Q: What does LDA give for LaGa₂ in P6/mmm, No. 191?
A: The volume of the unit cell (3 atoms) is 67.63 Å³.

Task: estimate the rSCAN result for chalcopyrite CuBSe2 in I-42d.
Answer: cell volume V (Z = 4) 270.5 Å³ and volume per atom 16.90 Å³

Q: What does SOGGA give for Ba₂Cu₂HfSe₃S₂ in C2/m, No. 12?
A: The unit cell volume is 450.4 Å³, the number of atoms in the cell is 20 and the volume per atom is 22.52 Å³.

Q: What does r2SCAN give for HoCoSi₂ in Cmcm, No. 63?
A: The cell volume (Z = 4) is 253.6 Å³ and the volume per atom is 15.85 Å³.